At the r2SCAN level, NaMgBeF5 in C2/c, monoclinic shows an electron m* at 15° relative to the c axis of 0.59 m₀ and an electron effective mass perpendicular to that direction of 0.60 m₀.